DFT results

| compound | symmetry | theory | unit cell volume [Å³] | number of atoms in the cell |
|---|---|---|---|---|
| CaDy2O4 | Fd-3m | r2SCAN+rVV10 | 877.0 | 56 |